Calculated properties

Within HSE06, L12 Ni3Pd (Pm-3m) is found to have a calculated electronic band gap of 0.00 eV.